DFT results

formula	symmetry	case	theory	remark	result
Ni5Si3	#193	-	r²SCAN	-	reflectivity at 450 nm 46 %; reflectivity at 550 nm 50 %; reflectivity at 633 nm 52 %; reflectivity at 650 nm 52 %
CdSiP2 chalcopyrite	-	selenium at the cadmium position, 1 out of 10	PET-OMat-S (machine-learned potential)	-	substitutional energy 2.05 eV
Ga5Mg4	#12	-	r²SCAN	-	L* (CIELAB colour) 90; a* value -1; b* coordinate in CIELAB colour space -2; chroma (C*_ab) 2
melt-quenched amorphous Si–Ca–O–N (27.1 at.% Si, 12.8 at.% Ca, 46.3 at.% O and 13.8 at.% N)	-	-	r²SCAN+rVV10	a learned potential made the glass	high-frequency dielectric constant ε_∞ 2.85; static dielectric constant 8.42
MgAl2Zr7N11	Cm	wavelength: 555, thickness: 200	GGA-PBEsol	-	minimum ħω_p over polarizations 0.14 eV; intermediate-to-maximum principal plasma frequency ratio 0.96; spectral reflectance at 555 nm 25 %; localised surface plasmon Q factor (−ε_1/ε_2) for 555 nm light 0.00; CIELAB lightness 55; color coordinate a* -11
Ca6Ge2NF	#225	-	r²SCAN	-	B/G 1.16; longitudinal sound velocity v_L 6.02 km/s; transverse elastic wave velocity v_t 3.82 km/s; mean sound speed 4.20 km/s; Debye temperature θ_D 448 K; theoretical minimum κ_L 0.98 W m⁻¹ K⁻¹
ZnHf2ScN	#123	-	r²SCAN	-	C11 325 GPa; C12 84.5 GPa; C13 60.9 GPa; C33 270 GPa; C44 89.4 GPa; C66 82.2 GPa
LuBr3	#12	-	r²SCAN+rVV10	-	E_form -2.06 eV atom⁻¹
La3AuN3	P4/mmm	+1.5% uniaxial strain along [100]	PET-OMAD-S (machine-learned potential)	-	strain energy E_s 1.544 meV per atom; longitudinal stress in uniaxial tension (+) or compression (−) 1.780 GPa
Bi3GeSe6	#36	-	r²SCAN+rVV10	-	E_form -0.29 eV atom⁻¹
Si0.28125Ge0.71875/Si0.75Ge0.25 on Si0.75Ge0.25(001)	-	-	HSE06 + spin-orbit coupling	-	conduction-band offset (Si0.75Ge0.25 minus Si0.28125Ge0.71875) -0.216 eV; valence-band offset (Si0.28125Ge0.71875 minus Si0.75Ge0.25) 0.485 eV; calculated band gap E_g of Si0.28125Ge0.71875 0.750 eV; calculated band gap E_g of Si0.75Ge0.25 1.020 eV
SnMg2Te2Se2	#3	under 6 GPa pressure	PET-OMat-S (machine-learned potential)	-	volume 27.3 Å³/atom